Calculated properties

At the r²SCAN level, sodium uranyl tricarbonate (Na₄UO₂(CO₃)₃) (space group Cc, monoclinic) shows a single-crystal elastic constant C11 of 97.8 GPa, a single-crystal elastic constant C12 of 37.7 GPa, a single-crystal elastic constant C13 of 20.0 GPa, a single-crystal elastic constant C22 of 101 GPa, a single-crystal elastic constant C23 of 19.3 GPa and a single-crystal elastic constant C33 of 64.9 GPa.

According to r²SCAN, Ge₄Ir₃PdSr₂ (space group P-4m2, tetragonal) has a single-crystal elastic constant C11 of 163 GPa, a single-crystal elastic constant C12 of 94.0 GPa, a single-crystal elastic constant C13 of 113 GPa, a single-crystal elastic constant C33 of 169 GPa, a single-crystal elastic constant C44 of 48.8 GPa and a single-crystal elastic constant C66 of 8.8 GPa.